{"compound": "MgAl2S4", "space_group": "R-3m", "method": "LDA", "unit-cell volume (hexagonal axes) [Å³]": 420.1, "number of formula units Z": 3}